Ca2AuCuP2 (P-6m2, hexagonal) | PBEsol+D3 | unit cell volume: 112.0 Å³ | number of atoms in the cell: 6
ordered AlP0.25As0.5Sb0.25 (Amm2, orthorhombic) | DFT (PBE) | volume of the unit cell (16 atoms): 390.7 Å³